Computed values

CaFe<sub>5</sub>O<sub>7</sub> (Cmcm) / r²SCAN+U / shear modulus G: 63.6 GPa / Young's modulus: 168 GPa / Poisson's ratio (μ): 0.32 / D<sub>calc</sub>: 5.13 g/cm^3 / bulk modulus under hydrostatic loading: 156 GPa / universal anisotropy index A^U: 0.16
Sc<sub>3</sub>MgZn<sub>4</sub> (I4/mmm) / r²SCAN / shear modulus G: 50.3 GPa / Young's modulus: 124 GPa / Poisson's ratio (μ): 0.23 / D<sub>calc</sub>: 4.86 g/cm^3 / bulk modulus under hydrostatic loading: 77.0 GPa / universal anisotropy index A^U: 1.1